Simulation summary

According to PBE+U, cadmium chromium oxide (CdCr2O5) (Cmcm) has a unit-cell volume (Z = 4) of 396.5 Å³ and a volume per atom of 12.39 Å³.
According to WC, ruthenium germanide (RuGe) (Pm-3m) has a unit cell volume (2 atoms) of 27.56 Å³ and a volume per atom of 13.78 Å³.
At the r2SCAN+rVV10 level, Na2GeO2(OH)2·5H2O (P21) shows a volume of the unit cell of 412.8 Å³, a number of formula units Z of 2 and a volume per atom of 8.600 Å³.
According to r²SCAN, CaLaRhCu intermetallic (Amm2) has a conventional cell volume (Z = 2) of 187.8 Å³.
According to r²SCAN, NaLi2Bi intermetallic (Fm-3m) has a cell volume V (Z = 4) of 336.8 Å³.
At the r²SCAN level, B2Be2CaO6 (Fddd) shows a cell volume V of 853.6 Å³ and a number of formula units Z of 8.
At the r2SCAN+U level, O6S2Ti (P21/c) shows a unit cell volume of 238.3 Å³ and a number of atoms in the cell of 18.
At the r2SCAN+U level, neptunium vanadium fluoride (NpVF6) (Fm-3m) shows a unit cell volume of 609.6 Å³, a number of atoms in the cell of 32 and a volume per atom of 19.05 Å³.